Computed values

Compound	Space group	System	Theory	Result
Nb$_6$CN$_2$	-	slab model of the (10$\bar{1}$0) surface, about 9 Å thick (on the ordered crystal's own axes)	r2SCAN	work function 3.58 eV
Cs$_2$H$_6$TeO$_6$Cl$_2$	P2$_1$/c	-	r2SCAN	shortest H–O distance 0.98 Å; shortest Te–O distance 1.92 Å; shortest H–Cl distance 2.07 Å; shortest Cs–O distance 3.19 Å